Computed values

Q: What does DFT (PBEsol) give for orthorhombic perovskite potassium metaniobate?
A: The unit cell volume (10 atoms) is 128.3 Å³ and the volume per atom is 12.83 Å³.

Q: What does DFT (r2SCAN) give for cubic WSeBr in F-43m?
A: The conventional cell volume (48 atoms) is 1073 Å³.